crystal; symmetry; case; theory; remark; result
cubic Mg₂Si(111) on a hexagonal CdSe(0001)A substrate; -; -; r2SCAN+rVV10; -; "work of separation W_sep 1.12 J m-2; shortest nearest-neighbor distance across the interface 2.61 angstrom; dipole potential step across the interface -1.22 eV"
Cu1 Li1 O1; I4/mmm; point defect Oᵢ; hybrid DFT (HSE06); -; "(+/0) charge transition level above the VBM 0.27 eV; (+/0) charge transition level below the CBM 2.03 eV; (0/−) charge transition level above the VBM 0.51 eV; (0/−) charge transition level below the CBM 1.79 eV; (−/2−) charge transition level above the VBM 2.14 eV; (−/2−) charge transition level below the CBM 0.15 eV"
Cu1 O1; P4₂/mmc; biaxially strained by +4.5% in the (100) plane, cell otherwise fixed; vdW-DF-cx; -; "DOS within ~0.2 eV of E_F 0.573 states/eV per atom; Fermi velocity averaged over the Fermi surface 2.843 10⁵ m/s; E(ε) − E(0) 50.98 meV/atom; mean biaxial stress (tension positive) 15.10 GPa"
(101̄1) Fe1 Rh4 Si2 surface; R3̄m; film thickness 3.5 Å; DFT (PBEsol); -; electron work function 4.6 eV
Mg2 O3 Zn1; Cc; -; DFT (r2SCAN); -; "Mg-projected mean phonon frequency 363 1/cm; Zn-projected mean phonon frequency 185 1/cm; O-projected mean phonon frequency 452 1/cm"
C2 Ge1 Se3 Y6; C2/m; -; DFT (r2SCAN); -; "shear modulus G 61.0 GPa; elastic modulus (E) 149 GPa; Poisson ratio (ν) 0.22; theoretical density 5.49 g/cc; bulk modulus B 88.3 GPa; universal anisotropy factor A_U 0.26"
Cu1 P3 Pd4 Sr2; P4̄m2; -; DFT (r2SCAN); -; "real relative permittivity (n² − k²) at 633 nm -1.7; Im(ε) at 633 nm 13"
WMoTe2Se2; P-6m2; -; r2SCAN+rVV10; -; "ΔE_hull 35 meV/atom; cohesion energy 4.56 eV/atom; theoretical density 8.33 g/cc; SOC-corrected formation energy -0.409 eV/atom"
Al3 Cu1 Pt1 Rh1; Pmm2; cell parameters taken from PtAgCuAl₃; HISS; -; theoretical bandgap energy 0.0 eV
Au3 In1 Zr4; P4/mmm; -; DFT (r2SCAN); -; "shear modulus G 46.2 GPa; elastic modulus (E) 122 GPa; Poisson ratio (ν) 0.32; theoretical density 11 g/cc; bulk modulus B 113 GPa; universal anisotropy factor A_U 1.1"
(0 0 1) Ag2 Ba1 S4 Sn1 surface; I222; top layer Ag, then 2 S; DFT (r2SCAN); -; directionally averaged tensile surface stress 0.8 N/m
Ba4 Ca1 O12 Ta3; Im3̄m; -; DFT (r2SCAN); metallic, and in good metals electrons carry most of the heat; "bulk/shear modulus ratio 1.78; speed of longitudinal sound waves 5.97 km s⁻¹; sound velocity v_T (shear mode) 3.38 km s⁻¹; average sound speed v_avg 3.76 km s⁻¹; Debye temperature 461 K; minimum phonon thermal conductivity 1.2 W/m·K"
Ni2 Ti1 Zr1; Amm2; -; DFT (r2SCAN); -; formation energy per atom -0.4 eV/atom
BaAs2O6; C2/c; at 600 K; DFT (r2SCAN); -; "κ_L along a in a single 100 nm grain 1.7 W/m·K; single-grain lattice thermal conductivity κ_l (b axis, 100 nm grain) 1.6 W/m·K; lattice thermal conductivity κ_L of an individual 100 nm crystallite along the c axis 2.8 W/m·K"
Bi3 La6 Sb2 Te1; C2/m; -; r2SCAN+rVV10; -; "elastic modulus c11 131 GPa; elastic modulus c12 17.0 GPa; elastic modulus c13 20.9 GPa; elastic modulus c22 97.3 GPa; elastic modulus c23 54.9 GPa; elastic modulus c33 92.1 GPa"
(2 0 1) brannerite-type ZnV₂O₆ surface; C2/m; on: cation; r2SCAN+U; -; "adsorption energy of H₂O at a cation site -1.09 eV; adsorption energy of NH₃ at a cation site -1.20 eV; ΔΔE_ads(H₂O − NH₃) at a metal/metalloid ion site 0.10 eV"
(0 1 0) La2 Ni1 surface; Pnma; spin polarization neglected; DFT (PBEsol); -; surface energy per unit area 0.8 J m-2
Co1 Ga1 Na2 O4; R3̄m; -; r2SCAN+SOC; -; "SOC-induced valence-band spin splitting 0.00 meV; coefficient α of the SOC-induced valence-band spin splitting 0.00 eV Å; energy separation of the spin-split conduction bands 0.00 meV; spin-splitting coefficient α_CB 0.00 eV Å"
Au2 Cd1 Zr3; P4/mmm; -; hybrid DFT (HSE06); -; volume 20 Å3/atom
As5 Ge1 Li11; Cm; -; DFT (r2SCAN); -; theoretical bandgap energy 0.0 eV
Si3 Y2 Zn1; Imm2; -; DFT (r2SCAN); -; net magnetic moment μ 0.0 μB/atom
monoclinic ZrO₂; P2₁/c; nearest-neighbor Mg(Zr)–Nb(Zr) pair; hybrid DFT (HSE06); "the host may rearrange around Mg_Zr–Nb_Zr(+2); the host may rearrange around Mg_Zr(+2)"; complex binding energy (Fermi level at the host's own trapped hole's level, energy cost of separating the pair) -0.05 eV
SrLaInO4; Pca21; -; hybrid DFT (HSE06); -; "theoretical smallest direct gap 4.31 eV; theoretical electronic band gap E_g with SOC included 4.31 eV"
Al2 Ba1 Sb2; P6₃/mmc; -; r2SCAN+rVV10; -; volume 32 Å3/atom